Simulation summary

Compound & Symmetry & Theory & Result \\
\hline
C₇H₃N₄I & P2₁ & r2SCAN+rVV10 & effective hole mass along a direction tilted 2° from the normal to the a–b plane 1.4 m_e; b-axis hole mass mh,b 3.5 m_e; effective mass of holes at 2° to the a-axis 3.8 m_e \\
ordered Mg₀.₂₅Zn₀.₇₅S & Pm & r²SCAN & b-axis hole mass mh,b 1.1 m_e; effective mass of holes at 2° to the c-axis 1.3 m_e; hole mass 2° off the bc-plane normal 1.7 m_e \\